Calculated properties

| crystal | theory | remark | κ$_{AF}$ at 300 K [W m⁻¹ K⁻¹] | thermal diffusivity (300 K) [mm²/s] |
|---|---|---|---|---|
| melt-quenched amorphous Ge$_{38}$Ga$_{19}$Se$_{43}$ | r2SCAN+rVV10 | a learned potential made the glass; this method failed its lab check; its conductivities tend to be low | 0.239 | 0.154 |